Calculated properties

Within r²SCAN, Y2ZrO5 in Pnma is found to have a mean on site force constant (Y) of 235 N/m, a mean on site force constant (Zr) of 359 N/m and a mean on site force constant (O) of 184 N/m.
Within r²SCAN, SrBiSbO6 in P-31c is found to have a mean on site force constant (Sr) of 92 N/m, a mean on site force constant (Bi) of 497 N/m, a mean on site force constant (Sb) of 560 N/m and a mean on site force constant (O) of 203 N/m.